First-principles data

| crystal | symmetry | case | theory | remark | result |
|---|---|---|---|---|---|
| La3Pd4(3-2-12) surface | #148 | - | r²SCAN | - | work function Φ 2.98 eV |
| Rb2Al2Sb2O7 | P-3m1 | - | r²SCAN | - | highest lattice vibrational frequency 1028 cm^-1; highest LO phonon frequency at Γ 1028 cm^-1; ⟨ωph⟩ 351 cm^-1; Debye temperature from the mean phonon frequency 673 K; largest frequency gap in the phonon band structure 161 cm^-1; vibrational zero-point energy 65.2 meV atom⁻¹ |
| Pd8CuAg | P4/m | - | r²SCAN | - | cell volume per atom 14.8 Å^3/atom |
| BaLaSe2 | R-3m | - | GGA-PBEsol | - | crystallographic density Dx 5.91 g/cc; energy above the lowest-energy combination of other phases 24 meV atom⁻¹; electronic DOS g(EF) 0.44 per eV per atom |
| Fr3Hg2F9 | #164 | - | r2SCAN shifted to the HSE06 gap | - | n(0) 3.60; optical dielectric constant 13.0; 589 nm refractive index 0.61; optical birefringence (λ → ∞) 1.191; refractive-index anisotropy at 589 nm 0.125; direct absorption edge (α = 1 μm⁻¹) 0.47 eV |
| CsSm(CO3)2 | #15 | point defect Ba_Cs, Δμ at the growth limit of lowest defect ΔHf | r2SCAN with HSE06 band edges | further charges may be stable | formation energy with the Fermi level at midgap 0.44 eV |
| MgZr5N6 | #12 | - | r2SCAN+rVV10 | - | shear elastic modulus 167 GPa; E-modulus 410 GPa |
| ScZr6Co2 | Immm | - | r²SCAN | - | ωp 1.72 eV; rms electron group velocity at EF 1.37 ×10⁵ m/s; bulk resistivity × electron mean free path 25.0 ×10⁻¹⁶ Ω m²; lowest plasma frequency ωp 1.71 eV; maximum Drude plasma frequency 1.73 eV; product of bulk resistivity and mean free path (ρ0λ) along the optimal axis 24.6 ×10⁻¹⁶ Ω m² |
| ordered Ba0.75Sr0.25Br2 | #139 | - | r2SCAN+rVV10 | - | theoretical VBM–CBM gap 4.80 eV |
| Rb3CrPu2Te6 | #12 | - | r2SCAN+rVV10 | - | Vzz(Cr) -0.39 ×10²¹ V/m²; Cr-site field-gradient asymmetry parameter 0.91; magnitude of CQ(Cr) 1.40 MHz; highest nuclear quadrupole resonance frequency of chromium 0.792 MHz |
| CsI2 | #12 | - | vdW-DF2 | - | theoretical VBM–CBM gap 1.21 eV |
| TiV2Cl6 | #162 | - | r2SCAN+U+rVV10 | - | E_form -1.71 eV/atom |
| Cu2CdSnSeTe3 | #8 | -1.5% [010] uniaxial strain | MACE-MPA-0 (machine-learned potential) | without LO-TO splitting | highest Γ-point phonon frequency 186 cm^-1 |
| FePt2Be | P4/mmm | - | r²SCAN | - | reflectance at 450 nm 55 %; reflectance at 550 nm 55 %; reflectance at 633 nm 56 %; reflectance at 650 nm 56 % |
| Cs13Pd5C12 | #148 | - | r²SCAN | - | crystallographic density Dx 4.10 g/cc; energy above the lowest-energy combination of other phases 89 meV atom⁻¹; cohesive energy 3.99 eV/atom |
| Mg3Pd | #59 | - | r²SCAN | - | reflectance at 450 nm 63 %; reflectance at 550 nm 70 %; reflectance at 633 nm 68 %; reflectance at 650 nm 68 % |
| YBi2FeO6 | R3 | - | r2SCAN+U | - | mean atomic spin moment of iron including its induced spin density 5 μB |
| PtZnF4 | #82 | - | RPA@r2SCAN | doubtful: it includes the strain energy of another functional's geometry | E_form -1.67 eV/atom |
| Ca3Ti8S16 | #12 | - | HSE | - | maximum absolute local magnetic moment on Ti (atomic-sphere integration) 0.72 μB |
| Ca3Pd7Ag2 | #166 | - | r²SCAN | - | ħω_p (intraband, unscreened) 3.55 eV; lowest unscreened intraband plasma energy over electric-field directions 2.98 eV; first (lowest) plasmon energy 8.90 eV; −ε1/ε2 at 633 nm 0.46; solar absorptance at zero transmittance 39 %; VLT (10 nm film) 29 % |
| PbDyBi3Si3O13 | #143 | - | r²SCAN | 4f moments left out | magnetization M 0.00 μ_B/atom |
| Ba3PdIn2(11-2) surface | #15 | - | r²SCAN | - | surface energy per unit area 0.48 J/m² |
| Ag5ZnIn | #123 | - | r²SCAN | - | ωp 8.22 eV; rms electron group velocity at EF 11.9 ×10⁵ m/s; bulk resistivity × electron mean free path 9.13 ×10⁻¹⁶ Ω m²; lowest plasma frequency ωp 7.64 eV; maximum Drude plasma frequency 8.49 eV; product of bulk resistivity and mean free path (ρ0λ) along the optimal axis 8.46 ×10⁻¹⁶ Ω m² |
| Bi8PtSi7O28 | P1 | - | HSE | - | theoretical direct band gap 1.49 eV |